First-principles data

According to HSE06 hybrid DFT, IrCo₆Pt in P6̄m2 (remark: doubtful: the run may have ended in a false, metastable or unconverged electronic or spin state) has a N(E) within ~0.4 eV of EF of 0.331 states/eV per atom, a spin polarisation near the Fermi level of -47.95 % and a largest local spin magnetic moment μ_spin of 2.237 Bohr magnetons.
According to r2SCAN meta-GGA, CaLu₂O₄ in Cmcm has a wavenumber of the most intense Raman band in the region above 50 cm⁻¹ of 377 cm-1, a dS/dΩ of the strongest Raman line with ω > 50 cm⁻¹ of 35.1 10⁻⁹ per cm and steradian, a differential Raman cross-section per unit volume summed over all non-LO lines above 50 cm⁻¹ of 110.6 10⁻⁹ per cm and steradian, an area of the most intense Raman band as a percentage of the total spectral area of 32 % and a highest zone-centre vibrational wavenumber excluding the longitudinal-optical (LO) shift of 625 cm-1.
According to rev-vdW-DF2, Rb3Ag2AuCl6 in C2/m (on the lattice of K3Ag2AuCl6) has a calculated lowest direct bandgap of 3.422 eV.
According to r2SCAN meta-GGA, TaNb₁₅ in Cmmm has a reflectance trough wavelength of 580 nm and a dip reflectance of 52 %.
According to rev-vdW-DF2, Nb₃TeI₇ in P3m1 (-1.6% uniaxial strain along [11-20]) has an atomic volume of 31.4 Å³ per atom.
According to HSE06 with spin–orbit coupling, electrons in rock-salt cadmium monosulfide in Fm3̄m has a (PF/τ)_max (300 K) of 6.4 ×10¹⁰ W/(m K² s), a (PF/τ)_max (600 K) of 18 ×10¹⁰ W/(m K² s) and a (PF/τ)_max (900 K) of 32 ×10¹⁰ W/(m K² s).
According to r2SCAN+U, CuCoV₄O₁₂ in P1 (at 300 K) has a phonon frequency at which cumulative κ_lat reaches 50% of the total of 55 cm-1 and a phonon frequency at which cumulative κ_lat reaches 90% of the total of 367 cm-1.
According to r2SCAN meta-GGA, Mg₂Ni₂Zn in Immm has a ⟨q_Bader⟩(Mg) of 1.55 e, a ⟨q_Bader⟩(Ni) of -1.36 e and a ⟨q_Bader⟩(Zn) of -0.38 e.
According to r2SCAN meta-GGA, HfZrGeC in P-6m2 has an imaginary part of the interband dielectric function at 0.5 eV of 41, an imaginary part of the interband dielectric function at 0.75 eV of 23, an imaginary part of the interband dielectric function at 1 eV of 19, an imaginary part of the interband dielectric function at 1.25 eV of 18, an imaginary part of the interband dielectric function at 1.5 eV of 18 and an imaginary part of the interband dielectric function at 2 eV of 20.
According to r2SCAN meta-GGA, YMoON₂ in P1 has a Fermi-level DOS projected onto Y 4d orbitals (per eV per Y atom) of 0.087, a Fermi-level DOS projected onto Mo 4d orbitals (per eV per Mo atom) of 0.82, a Fermi-level DOS projected onto O 2p orbitals (per eV per O atom) of 0.067 and a Fermi-level DOS projected onto N 2p orbitals (per eV per N atom) of 0.12.
At the r2SCAN meta-GGA level, Mg₂AgZn in P4/mmm shows a ⟨q_Bader⟩(Mg) of 1.55 e, a ⟨q_Bader⟩(Ag) of -1.70 e and a ⟨q_Bader⟩(Zn) of -1.40 e.
According to DFT (PBEsol), ZrVW in P4/nmm (on the lattice of TiVW) has a ρλ product along [001] of 10.55 10⁻¹⁶ Ω m².
According to HISS, ZrTa₃Ga₂ in Fmm2 has a calculated Eg of 0.00 eV.
According to r2SCAN+U, AcMoO₄ in I4₁/a has a VB1–VB2 splitting in the spin channel of the VBM of 0.06 eV.
At the r2SCAN meta-GGA level, HfRhPdSn in F4̄3m shows an unscreened free-carrier plasma energy ħω_p of 3.90 eV, an energy of the lowest plasmon mode of 14.13 eV, a solar absorptance at zero transmittance of 51 %, a daylight transmission at 10 nm thickness of 30 % and a ⟨ε2^inter⟩ (800–2500 nm) of 24.
At the HSE06 hybrid DFT level, Ga substituting for Si at the Pt₂Si(001)/Si(001) interface (1.69×10¹⁴ per cm²) (remark: another sort of site lies lower; an idealized interface; the same calculation in r2SCAN failed its lab check) shows a change in n-type Schottky barrier height (doped − undoped) of 0.17 eV.